Computed values

Cu2La2Ge (C2/m) by r²SCAN => unit cell volume 472.2 Å³, number of atoms in the cell 20
Al5Ba5Sb (P-6m2) by r²SCAN => unit cell volume (Z = 1) 355.6 Å³
Nd4InSbS9 (P43212) by r2SCAN+D4 => unit cell volume (Z = 8) 2884 Å³
Mo2Pr3N6 (I4/mmm) by r²SCAN => unit cell volume 313.7 Å³, number of atoms in the cell 22, volume per atom 14.26 Å³
cubic YOF (F-43m) by r²SCAN => unit cell volume 155.9 Å³, number of formula units Z 4, volume per atom 12.99 Å³
HfLi2K2Se4 (C2/m) by GGA-PBEsol => unit cell volume (Z = 2) 423.2 Å³
In4Sr2Ba3 (P-3m1) by r²SCAN => unit cell volume (Z = 1) 343.7 Å³
InAl4P2Sb3 (Cm) by PET-OMat-S (machine-learned potential) => unit cell volume (20 atoms) 538.8 Å³
Nb2HfS6 (P-31m) by LDA => unit cell volume (9 atoms) 166.8 Å³
FeWSi (F-43m) by r²SCAN => unit cell volume 167.4 Å³, number of atoms in the cell 12, volume per atom 13.95 Å³
CoCr (Pnma) by MEAM (force field) => unit cell volume 90.64 Å³, number of formula units Z 4
Pt2BeGa2Si (R3m) by r²SCAN => unit cell volume (hexagonal axes, Z = 3) 286.2 Å³
Al3NiWNb (R3m) by optB88-vdW => unit cell volume (hexagonal axes, 18 atoms) 262.1 Å³
TaMoS4 (P3m1) by rev-vdW-DF2 => unit cell volume 112.0 Å³, number of formula units Z 1, volume per atom 18.66 Å³
MgScSi6 (P4/mmm) by SOGGA11 => unit cell volume 137.9 Å³, number of atoms in the cell 8
LuScTi2O7 (C2) by SevenNet-0+D3(BJ) (machine-learned potential) => unit cell volume (Z = 2) 299.5 Å³
RaSeS2 (P-421m) by r2SCAN+rVV10 => unit cell volume (Z = 2) 216.4 Å³
PbBaN2C2S2Cl2 (Pm) by WC => unit cell volume (10 atoms) 213.5 Å³
ordered AgIn0.5Al0.5Se0.5S1.5 (P1) by GGA-PBEsol => unit cell volume 184.0 Å³, number of atoms in the cell 8
Pd2Lu7Te2 (Imm2) by r²SCAN => unit cell volume 559.5 Å³, number of atoms in the cell 22
Zn4Pd2TaZr5 (I4/mmm) by GGA-PBEsol => unit cell volume (24 atoms) 420.0 Å³
orthorhombic NiGe by HISS => unit cell volume 103.5 Å³, number of atoms in the cell 8
LiTi2Ir3 (P4/mmm) by HISS => unit cell volume 82.01 Å³, number of formula units Z 1
Pt3P2S8 (P-3m1) by r2SCAN+D4 => unit cell volume (13 atoms) 311.7 Å³
EuO (Fm-3m) by B3LYP => unit cell volume 138.9 Å³, number of formula units Z 4
alpha-Ca by PET-OMAD-S (machine-learned potential) => unit cell volume (4 atoms) 162.0 Å³
BiSb3Te6 (P21/m) by MACE-MPA-0 (machine-learned potential) (remark: doubtful: it relaxed to a cell whose proportions differ from the given one's by over 8%) => unit cell volume (20 atoms) 732.0 Å³, volume per atom 36.60 Å³
Hf2Se3 (P21/m) by PET-MAD-S 1.6 (machine-learned potential) => unit cell volume 227.8 Å³, number of atoms in the cell 10, volume per atom 22.78 Å³
BaTi3Nb4O17 (Cmcm) by r²SCAN => unit cell volume (100 atoms) 1265 Å³
MoAg2O4 (Cm) by r²SCAN => unit cell volume (Z = 2) 199.5 Å³
AlLu (Pm-3m) by r2SCAN-L => unit cell volume 42.47 Å³, number of atoms in the cell 2
NbNa3O8 (I-42m) by r²SCAN => unit cell volume (24 atoms) 293.0 Å³, volume per atom 12.21 Å³